Compound	Symmetry	experiment	Functional	Remark	Result
MnF₃·3H₂O	P2₁/c	MnF3(H2O)3 (NiSnCl6(H2O)6 (I6_1) type, R-3): density = 2.114 g/cm³ (powder, X-ray density)	r2SCAN+U+rVV10	-	energy above the hull (EAH) 0.0 meV per atom; density 2.29 g/cc
CsRbKI3	P21/m	-	r2SCAN+rVV10	-	energy above the hull (EAH) 43 meV per atom; crystal binding energy relative to isolated atoms 2.84 eV atom⁻¹; density 3.55 g/cc; formation energy per atom including spin-orbit coupling -1.679 eV atom⁻¹
Ca1 Cs2 Nb2 O7	I4/mmm	-	r2SCAN meta-GGA	-	energy above the hull (EAH) 38 meV per atom; crystal binding energy relative to isolated atoms 5.81 eV atom⁻¹; density 5.21 g/cc
Pr2O2Se	P-3m1	density = 6.65 g/cm³ (hexagonal)	r2SCAN meta-GGA	4f levels left out	energy above the hull (EAH) 0.0 meV per atom; density 6.47 g/cc
Br6 Cs1 La1 Tl2	R3	-	r2SCAN+rVV10	-	energy above the hull (EAH) 84 meV per atom; crystal binding energy relative to isolated atoms 3.52 eV atom⁻¹; density 4.68 g/cc; formation energy per atom including spin-orbit coupling -1.620 eV atom⁻¹
Co2O3	Pbcn	Co2O3 (hexagonal): density = 5.18 g/cm³	r2SCAN+U	-	energy above the hull (EAH) 93 meV per atom; density 6.70 g/cc
Fe1 H2 Li3 O10 P2 V1	P1	-	r2SCAN+U	-	energy above the hull (EAH) 38 meV per atom; density 3.17 g/cc
beta-iron selenide	P4/nmm	cohesive energy = 707 kJ/mol (heats of formation), density = 6.7 g/cm³ (300 K)	r2SCAN+rVV10	-	energy above the hull (EAH) 0.0 meV per atom; crystal binding energy relative to isolated atoms 4.20 eV atom⁻¹; density 5.33 g/cc